DFT results

Calculations on CsCl-type YAu with GGA-PBE yield a unit cell volume of 46.79 Å³, a number of atoms in the cell of 2 and a volume per atom of 23.39 Å³. With PET-OMAD-S (machine-learned potential), we obtain for LaYSbP (R3m) a cell volume (hexagonal axes, 12 atoms) of 331.3 Å³. With GGA-PBEsol, we obtain for SrMg$_{2}$As$_{2}$ (P$\bar{3}$m1) a unit cell volume of 123.1 Å³ and a number of formula units Z of 1. With GGA-PBE, we obtain for InGaNAs (R3m) a unit-cell volume (hexagonal axes) of 236.2 Å³ and a number of formula units Z of 3. Calculations on CoNi$_{2}$Cu$_{2}$Al$_{5}$ (P4mm) with GGA-PBEsol yield a unit cell volume of 120.8 Å³ and a number of formula units Z of 1. Calculations on InSe (P$\bar{1}$) with r²SCAN+D3(BJ) yield a volume of the unit cell of 107.1 Å³ and a number of formula units Z of 2. Calculations on Heusler Co$_{2}$MnGe with r²SCAN+D4 yield a volume of the conventional unit cell (16 atoms) of 182.2 Å³. With r²SCAN, we obtain for K$_{2}$NaVOF$_{5}$ (I4mm) a unit cell volume (Z = 2) of 280.6 Å³. Calculations on wurtzite GaN (P63mc) with RPBE yield a volume of the conventional unit cell of 48.90 Å³ and a number of formula units Z of 2. Calculations on HfNb2VC4 (I4/mmm) with GGA-PBEsol yield a cell volume V of 172.8 Å³ and a number of atoms in the cell of 16. Calculations on Zr$_{2}$PdSb$_{3}$ (P$\bar{4}$m2) with SCAN yield a unit-cell volume (Z = 1) of 132.8 Å³. With r²SCAN, we obtain for RhPd$_{5}$ (Cmmm) a cell volume of 176.6 Å³, a number of atoms in the cell of 12 and a volume per atom of 14.71 Å³. Calculations on Y$_{3}$Pd$_{2}$Au (P4/mmm) with r²SCAN yield a cell volume (Z = 1) of 131.8 Å³. With r²SCAN, we obtain for Ti$_{2}$MoAlC$_{2}$ (P6$_{3}$mc) a unit cell volume (Z = 2) of 148.2 Å³. With r²SCAN+rVV10, we obtain for Ag2HgSnTe3S (Cm, monoclinic) a unit cell volume (Z = 2) of 489.9 Å³. With r²SCAN, we obtain for Be$_{3}$Mg$_{5}$S$_{6}$Se$_{2}$ (P3m1) a unit cell volume of 324.0 Å³, a number of formula units Z of 1 and a volume per atom of 20.25 Å³.